First-principles data

r2SCAN predicts that Lu3Y13O24 [P1] has an energy separation between the two highest valence bands of 0.00 eV.